r²SCAN run on MnPd4Cu4 [I4/mmm] finished: energy above hull = 42 meV/atom, cohesive energy = 4.10 eV/atom, states at Fermi level = 0.32 per eV per atom, unenhanced Sommerfeld coefficient = 6.84 mJ/(mol K²), density = 10.12 g/cm³
r2SCAN+rVV10 run on monoclinic Rb2Te5 [C2/m] finished: isochoric heat capacity (50 K) = 115.5 J/(mol K), isochoric heat capacity (100 K) = 154.7 J/(mol K), isochoric heat capacity (200 K) = 169.4 J/(mol K), isochoric heat capacity (298 K) = 172.2 J/(mol K), isochoric heat capacity (600 K) = 174.3 J/(mol K), isochoric heat capacity (1000 K) = 174.3 J/(mol K)
r²SCAN run on tetragonal Y2Ni2Ga7Ge [I4mm] finished: energy above hull = 16 meV/atom, cohesive energy = 3.99 eV/atom, states at Fermi level = 0.31 per eV per atom, unenhanced Sommerfeld coefficient = 8.8 mJ/(mol K²), density = 6.85 g/cm³
r2SCAN+rVV10 run on rhombohedral La8As3Te4S [R-3m] finished: energy above hull = 4 meV/atom, cohesive energy = 5.47 eV/atom, states at Fermi level = 0.40 per eV per atom, unenhanced Sommerfeld coefficient = 15.2 mJ/(mol K²), density = 6.29 g/cm³, formation energy with spin-orbit coupling = -1.963 eV/atom
r²SCAN run on BaCa2Si3O9 [P-1] finished: isochoric heat capacity (50 K) = 40 J/(mol K), isochoric heat capacity (100 K) = 108 J/(mol K), isochoric heat capacity (200 K) = 202 J/(mol K), isochoric heat capacity (298 K) = 258 J/(mol K), isochoric heat capacity (600 K) = 332 J/(mol K), isochoric heat capacity (1000 K) = 357 J/(mol K)
r²SCAN run on YBi2IrO8 [Cmmm] finished: energy above hull = 100 meV/atom, cohesive energy = 4.74 eV/atom, states at Fermi level = 0.21 per eV per atom, unenhanced Sommerfeld coefficient = 5.9 mJ/(mol K²), density = 8.12 g/cm³, formation energy with spin-orbit coupling = -1.453 eV/atom
r²SCAN run on orthorhombic Sc4GaBiN [Cmcm] finished: energy above hull = 93 meV/atom, cohesive energy = 4.79 eV/atom, states at Fermi level = 0.55 per eV per atom, unenhanced Sommerfeld coefficient = 9.10 mJ/(mol K²), density = 5.63 g/cm³, formation energy with spin-orbit coupling = -1.057 eV/atom
r²SCAN run on monoclinic Ti5Ta2Nb5 [C2/m] finished: energy above hull = 44 meV/atom, cohesive energy = 5.92 eV/atom, states at Fermi level = 1.35 per eV per atom, unenhanced Sommerfeld coefficient = 38.3 mJ/(mol K²), density = 8.34 g/cm³, formation energy with spin-orbit coupling = 0.040 eV/atom
PBEsol+DMFT run on ZrTiN2 [Pmmn] finished: electronic heat capacity coefficient γ = 4.024 mJ/(mol K²)
PBEsol+DMFT run on tetragonal TiZn2Sb [I-4m2], at the lattice parameters of ZrZn2Sb finished: electronic heat capacity coefficient γ = 6.240 mJ/(mol K²)
PBEsol run on L12 ZrPt3 [Pm-3m] finished: mean linear thermal expansion coefficient at 300 K = 7.896 10⁻⁶/K, mean Grüneisen parameter at 300 K = 2.377, heat capacity at constant pressure at 300 K = 98.00 J/(mol K), entropy at 298.15 K = 148.84 J/(mol K)
r²SCAN run on orthorhombic NdRhGe [Pnma] finished: energy above hull = 7 meV/atom, states at Fermi level = 0.57 per eV per atom, unenhanced Sommerfeld coefficient = 4.05 mJ/(mol K²), density = 8.91 g/cm³